Calculated properties

NdOCl (P4/nmm) | hybrid DFT (HSE06) (remark: 4f moments left out) | magnetic moment: 0.00 μB per formula unit